Computed values

NbMnAl (P6_3/mmc, hexagonal) (opposite spins on successive (0001) layers) was studied in r2SCAN meta-GGA, where its density of states within about 0.4 eV of the Fermi level equals 1.048 states/eV per atom, its largest spin moment on one atom equals 3.390 μB and its energy relative to the ferromagnetic start equals 492.0 meV per Mn atom. W3Zn2CdAl6 (Fmmm, orthorhombic) was studied in r2SCAN+SOC, where its density of states within about 0.4 eV of the Fermi level equals 0.096 states/eV per atom. Within r2SCAN meta-GGA, Ba5ZnCd5 (Amm2, orthorhombic) (under biaxial strain of -1% in the (001) plane) is found to have a density of states within about 0.4 eV of the Fermi level of 0.866 states/eV per atom, an energy relative to the unstrained cell of 0.900 meV/atom and a mean in-plane stress, positive in tension of -0.384 GPa. BaSr2In (P4mm, tetragonal) was studied in v2-sregTM, where its density of states within about 0.4 eV of the Fermi level equals 1.034 states/eV per atom. Nb (Im-3m) was studied in WC, where its density of states within about 0.4 eV of the Fermi level equals 1.419 states/eV per atom. Within HSE06 hybrid DFT, the V_Mg× defect (site 3 of 3) in SrMg6In6 (C2/m, monoclinic) (periodic cell with 26 atoms) is found to have a density of states within about 0.4 eV of the Fermi level of 0.371 states/eV per atom. Cr3GaC2 (P6_3/mmc, hexagonal) (+1% strain along [11-20], no Poisson relaxation) was studied in r2SCAN meta-GGA, where its density of states within about 0.4 eV of the Fermi level equals 0.601 states/eV per atom, its spin polarisation near the Fermi level equals 45.03 % and its largest spin moment on one atom equals 1.969 μB. The Zn_Sn defect in Cu5Sn (F-43m, cubic) (1 out of 4) was studied in HISS, where its density of states within about 0.4 eV of the Fermi level equals 0.289 states/eV per atom. Al substituting for B in AlB2-type VB2 (P6/mmm) (1 in 16) was studied in r2SCAN meta-GGA, where its density of states within about 0.4 eV of the Fermi level equals 0.384 states/eV per atom. The V_Au× defect in Ti2MoAu (Fm-3m, cubic) (periodic cell with 32 atoms) was studied in HSE06 hybrid DFT, where its density of states within about 0.4 eV of the Fermi level equals 0.558 states/eV per atom. CoRu5Sn6 (C2/m, monoclinic) (under biaxial strain of +1.2% in the (001) plane) was studied in HSE06 hybrid DFT (remark: doubtful: the cell isn't fully relaxed), where its density of states within about 0.4 eV of the Fermi level equals 0.333 states/eV per atom, its spin polarisation near the Fermi level equals -28.22 %, its largest spin moment on one atom equals 1.986 μB, its energy relative to the unstrained cell equals -19.63 meV/atom and its mean in-plane stress, positive in tension equals 2.593 GPa. Within GGA-PBEsol, the Ni_Co defect (14-fold site) in Co5Al6 (C2/m, monoclinic) (1 out of 15) is found to have a density of states within about 0.4 eV of the Fermi level of 0.465 states/eV per atom. Within N12, Fe3Co3Ni2 (Fmmm, orthorhombic) is found to have a density of states within about 0.4 eV of the Fermi level of 1.127 states/eV per atom, a spin polarisation near the Fermi level of -28.80 % and a largest spin moment on one atom of 2.510 μB. Within GGA-PBEsol, Co4LiGaGe2 (P4/mmm) (1 + 1 superlattice) is found to have a density of states within about 0.4 eV of the Fermi level of 0.604 states/eV per atom. Sc2Ni9Ga (P4/mmm, tetragonal) was studied in GGA-PBEsol, where its density of states within about 0.4 eV of the Fermi level equals 0.967 states/eV per atom, its spin polarisation near the Fermi level equals -21.82 % and its largest spin moment on one atom equals 0.311 μB. Within HSE06 hybrid DFT, a neutral H interstitial in Ta3Mo2 (I4/mmm) (25-atom cell) is found to have a density of states within about 0.4 eV of the Fermi level of 0.695 states/eV per atom. Within r2SCAN+D3(BJ)+SOC, Mg4Nb2Pd3Au3 (I4/mmm, tetragonal) is found to have a density of states within about 0.4 eV of the Fermi level of 0.487 states/eV per atom. Cr6AgSe8 (R-3, rhombohedral) (at the lattice parameters of Mo6AgSe8) was studied in HSE03+SOC, where its density of states within about 0.4 eV of the Fermi level equals 0.320 states/eV per atom. Ba5SrLa2Cd8 (I4/mmm, tetragonal) (at the lattice parameters of Ba5SrLa2In8) was studied in GGA-PBEsol, where its density of states within about 0.4 eV of the Fermi level equals 0.852 states/eV per atom. The Bi_Mo defect (site 1 of 2) in TaMo3Se6Te2 (P-6m2, hexagonal) (1 out of 12) was studied in r2SCAN-L (remark: doubtful: the cells may differ in a second way, such as a distortion that only some of them made, so their differences needn't come from the stated change), where its density of states within about 0.4 eV of the Fermi level equals 0.371 states/eV per atom. Within r2SCAN meta-GGA, the Mo_Hf defect (site 1 of 2) in CaHf4S8 (R-3m, rhombohedral) (1 out of 8) (remark: doubtful) is found to have a density of states within about 0.4 eV of the Fermi level of 0.261 states/eV per atom, a net spin moment of the cell of 1.903 μB and a largest spin moment on one atom of 1.722 μB. La6Sb5Se (C2/m) was studied in BEEF-vdW (remark: doubtful), where its density of states within about 0.4 eV of the Fermi level equals 0.303 states/eV per atom. The Ni_Ag× defect in NiAgAl2 (P4/mmm, tetragonal) (periodic cell with 32 atoms) was studied in DFT-LDA, where its density of states within about 0.4 eV of the Fermi level equals 0.303 states/eV per atom. Lu10PN (P2/m, monoclinic) was studied in AM05, where its density of states within about 0.4 eV of the Fermi level equals 1.021 states/eV per atom. Within HSE06 hybrid DFT, MgAg4P2 (P4_2/mnm, tetragonal) (remark: doubtful) is found to have a density of states within about 0.4 eV of the Fermi level of 0.070 states/eV per atom. The Ge_Ga defect in Mg9InGa2 (P4/mmm, tetragonal) (x_Ge = 25%) was studied in r2SCAN meta-GGA, where its density of states within about 0.4 eV of the Fermi level equals 0.360 states/eV per atom. Within GGA-PBEsol, Nb5Al3C (P6_3/mcm, hexagonal) is found to have a density of states within about 0.4 eV of the Fermi level of 0.543 states/eV per atom. Within BEEF-vdW, LaCo3CuC (P6/mmm, hexagonal) is found to have a density of states within about 0.4 eV of the Fermi level of 0.851 states/eV per atom. InBi4Se7 (P-3m1) was studied in r2SCAN+SOC, where its density of states within about 0.4 eV of the Fermi level equals 0.280 states/eV per atom. TaNbSn2S4Se4 (P-1, triclinic) was studied in TM, where its density of states within about 0.4 eV of the Fermi level equals 0.358 states/eV per atom. Within r2SCAN meta-GGA, ZrNbCAs (P3m1, trigonal) is found to have a density of states within about 0.4 eV of the Fermi level of 0.298 states/eV per atom. Within DFT-LDA, the Ta_In defect in fluorite-type PtIn2 (x_Ta = 12.5%) (remark: doubtful: the k-mesh, or the interpolation on it, may be too coarse) is found to have a density of states within about 0.4 eV of the Fermi level of 0.385 states/eV per atom.